Simulation summary

Formula  Symmetry  Theory  Result
InMg4  P21/m, no. 11  r2SCAN meta-GGA  conventional cell volume (10 atoms) 223.7 Å³
Ga3AgLa2  P3m1, no. 156  r2SCAN meta-GGA  conventional cell volume 144.3 Å³; number of formula units Z 1